Simulation summary

[r²SCAN] PtLiH₃ (space group Cmcm): Bader charge of H = -0.23 e